Computed values

[GFN1-xTB (tight binding)] aluminium phosphide (P-6m2, #187): volume of the conventional unit cell = 36.35 Å³, number of formula units Z = 1, volume per atom = 18.17 Å³
[PBE+D3(BJ)] vanadium diselenide (P-3m1, #164): conventional cell volume = 56.39 Å³, number of formula units Z = 1
[DFT-PBE] Mn5Ir2PtTe2 (P4/nmm): unit cell volume (Z = 2) = 386.0 Å³
[r2SCAN+rVV10] CuO4Sn3 (P4mm, #99): conventional cell volume (8 atoms) = 130.1 Å³, volume per atom = 16.26 Å³